First-principles data

## B$_{2}$BeO$_{4}$ in Pna2$_{1}$, (100)-oriented surface
DFT-r2SCAN results
surface energy per unit area: 1.39 J m⁻²

## AlAs$_{3}$Bi$_{3}$In$_{5}$ in P3m1
DFT (LDA) results
E$_{f}$: -0.08 eV atom⁻¹

## a-ITO (In:Sn = 70:30)
r2SCAN+rVV10 results
remark: a learned potential made the glass
mass per unit volume: 6.72 g/cc

## Ce$_{2}$Cl$_{6}$K in C2/c
r2SCAN+U shifted to the HSE06 gap results
calculated onset energy in excess of the band gap E$_{g}$: 0.05 eV
photon energy at which the direct absorption coefficient reaches 10 μm⁻¹: 1.30 eV
direct contribution to the absorption coefficient at 589 nm: 3.0 per μm
ideal PCE at 0.5 μm absorber thickness (direct transitions only): 29.3 %

## Pd$_{6}$Sn$_{4}$Sr in P$\bar{6}$m2
DFT-r2SCAN results
remark: metallic, and in good metals electrons carry most of the heat
ratio of bulk modulus to shear modulus: 4.80
longitudinal sound velocity v$_{L}$: 3.97 km s⁻¹
v$_{t}$: 1.60 km s⁻¹
mean sound velocity v$_{m}$: 1.81 km s⁻¹
Θ$_{D}$: 200 K
minimum lattice thermal conductivity: 0.55 W/(m K)

## Au$_{3}$CsNa$_{2}$Sb$_{2}$ in R$\bar{3}$m, 121Sb Mössbauer effect
r2SCAN+rVV10 results
chemical isomer shift of antimony with respect to InSb: 0.43 mm/s
e²qQ for Sb: -2.40 mm/s
electric field gradient V$_{zz}$ at Sb: 5.46 ×10²¹ V/m²
asymmetry parameter of the electric field gradient at Sb: 0.00

## ordered Hf$_{0.5}$Zr$_{0.5}$O$_{2}$ in P2$_{1}$, $\mathrm{N_{O}}$ center, on the 2a site, fractional coordinates 0.43, 0.14, 0.37
DFT-HSE06 results
remark: further charges may be stable
(+3/+1) charge transition level above the VBM: 1.68 eV
(+3/+1) charge transition level below the CBM: 4.06 eV
(+1/0) charge transition level above the VBM: 1.98 eV
(+1/0) charge transition level below the CBM: 3.76 eV
(0/-1) charge transition level above the VBM: 2.18 eV
(0/-1) charge transition level below the CBM: 3.56 eV

## La3YNi2Ti2O12 in P-1
DFT-r2SCAN results
K$_{0}$: 170 GPa